DFT results

compound & symmetry & theory & result \\
\hline
La$_{3}$AuC & C2/m & r2SCAN & Bader volume averaged over La sites 27.9 Å^3; Bader volume averaged over Au sites 33.5 Å^3; Bader volume averaged over C sites 18.8 Å^3 \\
Ba2Pt6SiSb & C2/m & r2SCAN & Bader volume averaged over Ba sites 25.6 Å^3; Bader volume averaged over Pt sites 23.7 Å^3; Bader volume averaged over Si sites 10.3 Å^3; Bader volume averaged over Sb sites 21.7 Å^3 \\
Fe$_{6}$CoAl & Cmmm & r2SCAN & Bader volume averaged over Fe sites 12.5 Å^3; Bader volume averaged over Co sites 12.1 Å^3; Bader volume averaged over Al sites 8.1 Å^3 \\
ScMg2In5 & I4/mmm & r2SCAN & Bader volume averaged over Sc sites 13.6 Å^3; Bader volume averaged over Mg sites 8.9 Å^3; Bader volume averaged over In sites 31.0 Å^3 \\
Y$_{4}$Bi$_{3}$P & Cmmm & r2SCAN+rVV10 & Bader volume averaged over Y sites 16.8 Å^3; Bader volume averaged over Bi sites 42.9 Å^3; Bader volume averaged over P sites 35.2 Å^3 \\
Ca2PdSi & Amm2 & r2SCAN & Bader volume averaged over Ca sites 15.8 Å^3; Bader volume averaged over Pd sites 35.0 Å^3; Bader volume averaged over Si sites 32.6 Å^3 \\
K2TaF7 & Pnma & r2SCAN & Bader volume averaged over K sites 19.3 Å^3; Bader volume averaged over Ta sites 8.6 Å^3; Bader volume averaged over F sites 15.5 Å^3 \\
C34H8Cu4F20 & P-1 & r2SCAN+rVV10 & Bader volume averaged over Cu sites 16.8 Å^3; Bader volume averaged over C sites 8.6 Å^3; Bader volume averaged over H sites 6.5 Å^3; Bader volume averaged over F sites 15.3 Å^3 \\